Formula & Symmetry & Theory & Result \\
\hline
CaRh2P2 & I4/mmm & PET-OMat-S (machine-learned potential) & volume of the unit cell (Z = 2) 158.4 Å³ \\
Tl2CdO2 & P-3m1 & r2SCAN+rVV10 & unit cell volume 91.85 Å³; number of atoms in the cell 5 \\
VRuCu2 & P4/mmm & PET-OMat-S (machine-learned potential) & unit-cell volume 50.62 Å³; number of atoms in the cell 4; volume per atom 12.66 Å³ \\
Hf5Bi4 & I4/m & DFT (r2SCAN) & cell volume (18 atoms) 471.5 Å³; volume per atom 26.19 Å³ \\